First-principles data

crystal, symmetry, case, functional, "average κL at 300 K (MLIP, BTE, one element's mass modified) [W m-1 K-1]", "κL along the highest-κL direction with one element's mass modified (BTE, MLIP, 300 K) [W m-1 K-1]", "lattice thermal conductivity along the least conductive direction at 300 K (BTE, machine-learned potential, atomic mass of one element changed) [W m-1 K-1]", "κL,max/κL,min at 300 K with the mass of one element altered (MLIP, BTE)", "mean lattice thermal conductivity κl at 300 K from Boltzmann transport using an ML potential, with all elements monoisotopic and one assigned a different mass [W m-1 K-1]", "mean relative phonon linewidth at 300 K (BTE, machine-learning potential, one element's mass changed) [%]"
PtLiAsO₅, P1̄, "temperature: 300, mass of: Pt, mass: 72.6", "Boltzmann equation in PET-MAD, on a structure that the potential relaxed and DFT didn't, with Pt's mass set to 72.6", 24.50, 38.77, 3.84, 10.11, 24.59, 1.03